Calculated properties

PtAg2Zn3 (P4/mmm) by r2SCAN+SOC → theoretical band gap 0.00 eV
Ga3AlN4 (P3m1), +2.4% biaxial strain in the (0001) plane, other dimensions held by vdW-DF3-opt2 → theoretical band gap 1.89 eV; vs experimental value: Al0.25Ga0.75N (alloy, amorphous): optical gap = 4.1 eV (film, from transmission cutoff near 300 nm, UV-visible transmission)
Sr2OIBr (Ima2) by rev-vdW-DF2 → theoretical band gap 3.36 eV
RbFeMo2O8 (P-3m1) by r2SCAN+U → theoretical band gap 2.92 eV
CaMg2CdO4 (Cmmm) by HSE06 → theoretical band gap 3.83 eV
Mg4Sb2O9 (P-3c1) by DD-r2SCANH with spin-orbit coupling → theoretical band gap 6.59 eV
Cu2InScO4 (P2/m), using the Cu2InAlO4 cell parameters by r²SCAN → theoretical band gap 1.99 eV
Li2ZnW2O8 (P-1) by HSE06 → theoretical band gap 4.86 eV
YMn6Ge6 (P6/mmm) by r²SCAN → theoretical band gap 0.00 eV
Al2V2O7 (C2/c) by r2SCAN+U → theoretical band gap 0.95 eV
In2GaAs2Sb (P3m1) by HSE12 → theoretical band gap 0.00 eV
Ga3B2NSb4 (R3m) by MS2 → theoretical band gap 0.00 eV